{"compound": "gadolinium gallium germanide (GdGaGe)", "space_group": "P3m1", "method": "r2SCAN", "volume of the conventional unit cell (Z = 1) [Å³]": 64.26}
{"compound": "CdCN2", "space_group": "R-3m", "method": "PBEsol0", "volume of the conventional unit cell (hexagonal axes, 12 atoms) [Å³]": 155.5}
{"compound": "Sr6N2BiSb", "space_group": "Fm-3m", "method": "PET-OMAD-S (machine-learned potential)", "volume of the conventional unit cell (40 atoms) [Å³]": 1093}
{"compound": "PtCo4Pd intermetallic", "space_group": "P3m1", "method": "PBEsol", "volume of the conventional unit cell [Å³]": 72.86, "number of atoms in the cell": 6, "volume per atom [Å³]": 12.14}
{"compound": "KCuCr2O4", "space_group": "P-3m1", "method": "r²SCAN+U", "volume of the conventional unit cell [Å³]": 92.08, "number of atoms in the cell": 8, "volume per atom [Å³]": 11.51}
{"compound": "MnAuCd intermetallic", "space_group": "I4mm", "method": "r2SCAN", "volume of the conventional unit cell [Å³]": 107.3, "number of atoms in the cell": 6}
{"compound": "sodium indium telluride (NaInTe2)", "space_group": "I-42d", "method": "r²SCAN+rVV10", "volume of the conventional unit cell (Z = 4) [Å³]": 594.6, "volume per atom [Å³]": 37.16}
{"compound": "Zn3Al2S6", "space_group": "R3", "method": "r2SCAN", "volume of the conventional unit cell (hexagonal axes, Z = 3) [Å³]": 683.4}
{"compound": "CdSbBr", "space_group": "P21/m", "method": "rVV10", "volume of the conventional unit cell [Å³]": 190.0, "number of atoms in the cell": 6}
{"compound": "hafnium tantalum titanium oxide (HfTa2TiO8)", "space_group": "P2/m", "method": "PBEsol", "remark": "doubtful", "volume of the conventional unit cell (12 atoms) [Å³]": 138.7, "volume per atom [Å³]": 11.56}
{"compound": "lead scandium aluminum sulfide (PbScAlS4)", "space_group": "P2_1", "method": "r2SCAN", "volume of the conventional unit cell [Å³]": 323.1, "number of atoms in the cell": 14, "volume per atom [Å³]": 23.08}
{"compound": "In6O3N2", "space_group": "C2/m", "method": "r2SCAN", "volume of the conventional unit cell [Å³]": 333.1, "number of formula units Z": 2}
{"compound": "PdPtSbI", "space_group": "P3m1", "method": "SevenNet-0 (machine-learned potential)", "volume of the conventional unit cell [Å³]": 91.63, "number of atoms in the cell": 4}
{"compound": "scandium gallium nitride (Sc2GaN3)", "space_group": "I4/mmm", "method": "PBEsol", "volume of the conventional unit cell (Z = 2) [Å³]": 128.5}
{"compound": "C8H16BaN4O9S2", "space_group": "P-1", "method": "r²SCAN+rVV10", "volume of the conventional unit cell (80 atoms) [Å³]": 787.2}
{"compound": "lanthanum gallium aluminum germanide (La2GaAl2Ge)", "space_group": "P-6m2", "method": "r2SCAN", "volume of the conventional unit cell (6 atoms) [Å³]": 144.8}